BaCa2GeBr8 (space group P2/m)
functional: r2SCAN + spin-orbit coupling
valence spin splitting: 0.00 meV
valence spin splitting coefficient α: 0.00 eV Å
conduction spin splitting: 0.00 meV
conduction spin splitting coefficient α: 0.00 eV Å

CsRbGeO₃ (space group C2/m)
functional: r2SCAN + spin-orbit coupling
valence spin splitting: 0.00 meV
valence spin splitting coefficient α: 0.00 eV Å
conduction spin splitting: 0.00 meV
conduction spin splitting coefficient α: 0.00 eV Å